Computed values

Task: estimate the r²SCAN result for Y3AgAu (space group Cmcm, No. 63).
Answer: net moment 0.00 μB/atom

Q: What does r²SCAN give for Cu2HgSiSeTe3 (space group Cm, No. 8) (+3% biaxial strain parallel to (100))?
A: The lattice constant a is 8.544 Å, the lattice constant b is 8.844 Å, the lattice constant c is 7.377 Å, the density is 6.123 g/cm³, the mean distance to the nearest neighbour is 2.527 Å and the shortest distance from Hg to its first shell of neighbours is 2.837 Å.

Task: estimate the HSE result for ScAgCuGa (space group F-43m, No. 216).
Answer: volume 16.4 Å³/atom

Q: What does r2SCAN+rVV10 give for BaIn (space group P6_3/mmc, No. 194)?
A: The barrier to sliding is 0.72 meV/Å² and the barrier to sliding, at the harder gap if there are two is 0.72 meV/Å².